{"compound": "Zr6CoZn2 intermetallic", "space_group": "P-62m", "method": "r2SCAN meta-GGA", "unscreened Drude plasma energy [eV]": 2.87, "lowest of the three principal unscreened plasma energies [eV]": 1.97, "lowest bulk plasmon energy [eV]": 16.14, "quasi-static Q_LSPR (−ε1/ε2) at 633 nm": 0.05, "opaque-surface solar absorptance α_sol [%]": 39, "VLT (10 nm film) [%]": 21}
{"compound": "YbClF", "space_group": "P4/nmm", "system": "positive charge carriers (holes)", "method": "HSE06 + spin-orbit coupling", "remark": "The holes are so heavy that they may hop rather than move in bands, which the calculation assumes", "thermopower at room temperature for a doping level of 1e+18 cm⁻³ [μV/K]": 996, "thermopower at room temperature for a doping level of 1e+19 cm⁻³ [μV/K]": 797, "thermopower at room temperature for a doping level of 1e+20 cm⁻³ [μV/K]": 599, "thermopower at room temperature for a doping level of 1e+21 cm⁻³ [μV/K]": 400}
{"compound": "Y4RhPt3 intermetallic", "space_group": "Pmm2", "system": "(011) surface plane, terminated by half a plane of Pt, with Y, Y and Rh beneath", "method": "r2SCAN meta-GGA", "vacuum work function [eV]": 3.19}
{"compound": "yttrium iron carbide (Y2FeC2)", "space_group": "C2/m", "method": "time-dependent r2SCAN", "main EELS peak energy (TDDFT) [eV]": 17.0}